- RuLa4Ge3 [Pmm2], 99Ru Mössbauer effect: r2SCAN isomer shift at Ru nuclei with respect to a metallic Ru absorber -0.49 mm/s, electric quadrupole interaction parameter eQV_zz for ruthenium -1.18 mm/s, main component V_zz of the EFG tensor at Ru -15.2 ×10²¹ V/m², electric field gradient asymmetry η at the ruthenium nucleus 0.53
- MoNi4Ru [C2/m], 99Ru Mössbauer spectrum: r2SCAN isomer shift at Ru nuclei with respect to a metallic Ru absorber 0.03 mm/s, electric quadrupole interaction parameter eQV_zz for ruthenium -0.15 mm/s, main component V_zz of the EFG tensor at Ru -1.99 ×10²¹ V/m², electric field gradient asymmetry η at the ruthenium nucleus 0.68
- Ag2RuLa8N [P-1], 99Ru Mössbauer effect: r2SCAN isomer shift at Ru nuclei with respect to a metallic Ru absorber 0.15 mm/s, electric quadrupole interaction parameter eQV_zz for ruthenium -1.50 mm/s, main component V_zz of the EFG tensor at Ru -19.4 ×10²¹ V/m², electric field gradient asymmetry η at the ruthenium nucleus 0.46
- AgRuMg4La2 [Amm2], 99Ru Mössbauer effect: r2SCAN isomer shift at Ru nuclei with respect to a metallic Ru absorber -0.35 mm/s, electric quadrupole interaction parameter eQV_zz for ruthenium 1.03 mm/s, main component V_zz of the EFG tensor at Ru 13.3 ×10²¹ V/m², electric field gradient asymmetry η at the ruthenium nucleus 0.55
- MoRu2Si [P4/mmm], 99Ru Mössbauer effect: r2SCAN isomer shift at Ru nuclei with respect to a metallic Ru absorber -0.18 mm/s, electric quadrupole interaction parameter eQV_zz for ruthenium 0.11 mm/s, main component V_zz of the EFG tensor at Ru 1.44 ×10²¹ V/m², electric field gradient asymmetry η at the ruthenium nucleus 0.00
- RuMo4V5 [P4/mmm], 99Ru Mössbauer effect: r2SCAN isomer shift at Ru nuclei with respect to a metallic Ru absorber 0.06 mm/s, electric quadrupole interaction parameter eQV_zz for ruthenium -0.42 mm/s, main component V_zz of the EFG tensor at Ru -5.43 ×10²¹ V/m², electric field gradient asymmetry η at the ruthenium nucleus 0.00
- Ru2ZrSc [Fm-3m], 99Ru Mössbauer effect: r2SCAN isomer shift at Ru nuclei with respect to a metallic Ru absorber -0.08 mm/s, electric quadrupole interaction parameter eQV_zz for ruthenium 0.00 mm/s
- RuHf10Sb5 [I422], 99Ru Mössbauer effect: r2SCAN isomer shift at Ru nuclei with respect to a metallic Ru absorber 0.02 mm/s, electric quadrupole interaction parameter eQV_zz for ruthenium 0.56 mm/s, main component V_zz of the EFG tensor at Ru 7.22 ×10²¹ V/m², electric field gradient asymmetry η at the ruthenium nucleus 0.00
- Zn4Cu3Ru [P4/mmm], 99Ru Mössbauer effect: r2SCAN isomer shift at Ru nuclei with respect to a metallic Ru absorber -0.58 mm/s, electric quadrupole interaction parameter eQV_zz for ruthenium 0.18 mm/s, main component V_zz of the EFG tensor at Ru 2.30 ×10²¹ V/m², electric field gradient asymmetry η at the ruthenium nucleus 0.00
- Rh2RuZr3 [P4/mmm], 99Ru Mössbauer effect: r2SCAN isomer shift at Ru nuclei with respect to a metallic Ru absorber -0.03 mm/s, electric quadrupole interaction parameter eQV_zz for ruthenium 0.10 mm/s, main component V_zz of the EFG tensor at Ru 1.29 ×10²¹ V/m², electric field gradient asymmetry η at the ruthenium nucleus 0.00
- ScRuIr2B [P4/mmm], 99Ru Mössbauer spectrum: r2SCAN isomer shift at Ru nuclei with respect to a metallic Ru absorber -0.38 mm/s, electric quadrupole interaction parameter eQV_zz for ruthenium -0.34 mm/s, main component V_zz of the EFG tensor at Ru -4.33 ×10²¹ V/m², electric field gradient asymmetry η at the ruthenium nucleus 0.00
- Pd2RuHf3 [P4/mmm], 99Ru Mössbauer effect: r2SCAN isomer shift at Ru nuclei with respect to a metallic Ru absorber -0.05 mm/s, electric quadrupole interaction parameter eQV_zz for ruthenium -0.10 mm/s, main component V_zz of the EFG tensor at Ru -1.24 ×10²¹ V/m², electric field gradient asymmetry η at the ruthenium nucleus 0.00
- RuFeZr2 [P4/mmm], 99Ru Mössbauer effect: r2SCAN isomer shift at Ru nuclei with respect to a metallic Ru absorber -0.01 mm/s, electric quadrupole interaction parameter eQV_zz for ruthenium 0.03 mm/s
- Zr2CoRu [P4/mmm], 99Ru Mössbauer spectrum: r2SCAN isomer shift at Ru nuclei with respect to a metallic Ru absorber 0.01 mm/s, electric quadrupole interaction parameter eQV_zz for ruthenium 0.06 mm/s, main component V_zz of the EFG tensor at Ru 0.82 ×10²¹ V/m², electric field gradient asymmetry η at the ruthenium nucleus 0.00